Calculated properties

## Y2Na2B2TeO10 (P21/c)
r²SCAN+rVV10 results
magnetic moment: 0.00 μB/formula unit

## SnAuPtMg2Sb (R3m)
PBEsol results
total magnetic moment: 0.00 μB per formula unit

## NiPt4Fe5 (Pmmm)
r²SCAN results
total magnetization per formula unit: 18.05 Bohr magnetons

## Ag3TlS2 (C2/m)
r²SCAN results
magnetic moment per formula unit: 0.00 μB

## Cu2LaBa2TlO7 (Pmm2)
r²SCAN results
total magnetic moment per formula unit: 0.00 μB

## PuLiO2 (P21/c)
r²SCAN+U results
magnetic moment: 0.00 μB per formula unit

## NaTlSe (Pnma)
HSE06+D3 results
total spin moment: 0.00 μB/formula unit

## AuNaSe (Pnma)
r²SCAN+rVV10 results
net moment: 0.00 μB/formula unit